Simulation summary

| Formula | Symmetry | Theory | Remark | Result |
|---|---|---|---|---|
| LaCo2Ga2 | I4/mmm | MACE-MPA-0 (machine-learned potential) | - | volume of the unit cell (10 atoms) 177.5 Å³; volume per atom 17.75 Å³ |
| trizinc diantimonide (Zn3Sb2) | P42/nmc | r2SCAN | - | unit-cell volume 988.1 Å³; number of atoms in the cell 40 |
| Rb4SSe | P4/mmm | mBEEF | - | unit cell volume 252.1 Å³; number of formula units Z 1 |
| Cs2MgClI3 | Immm | BEEF-vdW | - | unit cell volume 618.3 Å³; number of formula units Z 2 |
| Sc3Ga4AlAs8 | Pm | LDA | - | unit cell volume (16 atoms) 386.7 Å³ |
| Na2BeSnF6 | P1 | r2SCAN | - | cell volume 138.9 Å³; number of formula units Z 1 |
| AgAsO2 | P21/m | SevenNet-0 (machine-learned potential) | - | cell volume V 130.0 Å³; number of formula units Z 2 |
| Co2Pb3 | P-3m1 | EAM (force field) | doubtful: it relaxed to a cell whose proportions differ from the given one's by over 8% | unit cell volume 117.3 Å³; number of formula units Z 1 |
| Cu5Sn | C2/m | r2SCAN | - | cell volume V 158.3 Å³; number of formula units Z 2; volume per atom 13.19 Å³ |
| In3AlO6 | P-6m2 | r2SCAN+rVV10 | - | conventional cell volume (10 atoms) 121.2 Å³ |
| CaMg2NAs | P4/mmm | HSE06 | - | volume of the conventional unit cell (5 atoms) 85.18 Å³; volume per atom 17.04 Å³ |
| NbMn2Pt | P4/mmm | r2SCAN | - | unit cell volume (Z = 1) 59.96 Å³ |
| magnesium azide (MgN6) | Fddd | PBEsol | doubtful: two programs disagree under PBEsol | conventional cell volume 1026 Å³; number of formula units Z 8 |
| YbPuSi2O7 | C2 | r2SCAN+U | - | unit cell volume (Z = 2) 293.0 Å³; volume per atom 13.32 Å³ |
| orthorhombic YBa2Cu3O7 | - | SevenNet-0 (machine-learned potential) | - | cell volume (Z = 1) 178.4 Å³ |
| SrCaZn3 | Cmcm | r2SCAN+rVV10 | - | conventional cell volume 501.4 Å³; number of formula units Z 4 |